Simulation summary

At the SG4 level, Ag2ZnAsS4 (I-42m) shows a unit-cell volume of 343.8 Å³ and a number of atoms in the cell of 16.
According to r2SCAN+rVV10, Tm4Zr3O12 (P-1) has a unit cell volume of 240.3 Å³ and a number of atoms in the cell of 19.
At the DFT (PBEsol) level, Ti2TaAl9 (Fmmm) shows a unit cell volume (48 atoms) of 747.4 Å³.
According to PET-OMAD-S+D3(BJ) (machine-learned potential), CsGeSbI6 (P-31m) has a volume of the unit cell (18 atoms) of 732.0 Å³ and a volume per atom of 40.67 Å³.
According to DFT (PBE), Ca3GeS (Pm-3m) has a volume of the unit cell of 145.6 Å³ and a number of formula units Z of 1.
According to DFT (PBE), TiNbO4 (P21/c) has a unit cell volume (Z = 2) of 124.8 Å³.
According to r2SCAN meta-GGA, MgPd2Cu (Fm-3m) has a unit cell volume of 227.4 Å³ and a number of formula units Z of 4.
According to SevenNet-0 (machine-learned potential), tellurium (C2/m) (remark: doubtful) has a volume of the unit cell of 196.4 Å³, a number of atoms in the cell of 6 and a volume per atom of 32.74 Å³.